Computed values

## Pb2WO5 (#12)
r2SCAN meta-GGA results
rms displacement along one axis at 0 K (Pb): 0.037 Å
rms displacement along one axis at 0 K (W): 0.035 Å
rms displacement along one axis at 0 K (O): 0.071 Å

## Ta2V2C3 (#12)
r2SCAN meta-GGA results
rms displacement along one axis at 0 K (Ta): 0.026 Å
rms displacement along one axis at 0 K (V): 0.036 Å
rms displacement along one axis at 0 K (C): 0.049 Å

## Sr3Ca3TiS8 (#166)
r²SCAN+rVV10 results
rms displacement along one axis at 0 K (Sr): 0.042 Å
rms displacement along one axis at 0 K (Ca): 0.051 Å
rms displacement along one axis at 0 K (Ti): 0.048 Å
rms displacement along one axis at 0 K (S): 0.052 Å

## AgAuS4 (P2/c)
r2SCAN meta-GGA results
rms displacement along one axis at 0 K (Ag): 0.052 Å
rms displacement along one axis at 0 K (Au): 0.035 Å
rms displacement along one axis at 0 K (S): 0.053 Å

## AmI2 (#14)
r²SCAN+rVV10 results
rms displacement along one axis at 0 K (Am): 0.039 Å
rms displacement along one axis at 0 K (I): 0.046 Å

## BaSrZnN2 (#107)
r2SCAN meta-GGA results
rms displacement along one axis at 0 K (Ba): 0.038 Å
rms displacement along one axis at 0 K (Sr): 0.045 Å
rms displacement along one axis at 0 K (Zn): 0.045 Å
rms displacement along one axis at 0 K (N): 0.069 Å

## BaCuMgF7 (#14)
r2SCAN meta-GGA results
rms displacement along one axis at 0 K (Ba): 0.038 Å
rms displacement along one axis at 0 K (Cu): 0.038 Å
rms displacement along one axis at 0 K (Mg): 0.051 Å
rms displacement along one axis at 0 K (F): 0.062 Å

## Ca3IrO6 (#14)
r2SCAN meta-GGA results
rms displacement along one axis at 0 K (Ca): 0.049 Å
rms displacement along one axis at 0 K (Ir): 0.026 Å
rms displacement along one axis at 0 K (O): 0.059 Å